r²SCAN gives W₂Ce₂N₅H in Amm2, No. 38 a total spin moment (SOC included) of 1.60 μB per formula unit.
r²SCAN gives SnCu₂La₅ in I4/mcm, No. 140 a total spin moment (SOC included) of 0.67 μB per formula unit.
r²SCAN+rVV10 gives RhY₆Te₂ in P6̄2m, No. 189 a total spin moment (SOC included) of 0.93 μB per formula unit.
r²SCAN gives WBa₂KO₆ in P2₁/c, No. 14 a total spin moment (SOC included) of 1.00 μB per formula unit.
r²SCAN predicts that CuIrBa₆ in R3̄, No. 148 has a total spin moment (SOC included) of 0.74 μB per formula unit.
r²SCAN gives Bi₂PdSc₆ in P6̄2m, No. 189 a total spin moment (SOC included) of 4.53 μB per formula unit.
r²SCAN predicts that IrRh₄Ti₅ in P4/mmm, No. 123 has a total spin moment (SOC included) of 0.91 μB per formula unit.